Simulation summary

VSTe [R$\bar{3}$m] / r2SCAN+D3(BJ) / theoretical density 5.298 g/cm³ / average nearest-neighbor distance 2.480 Å / unit-cell edge length a 3.461 Å / cell parameter along the c axis 38.18 Å / average V-site bond length (3 nearest neighbors) 2.332 Å
ordered Ta$_{1.5}$Nb$_{1.5}$Ir [Pmm2] / r²SCAN / DOS at the Fermi level 0.41 per eV per atom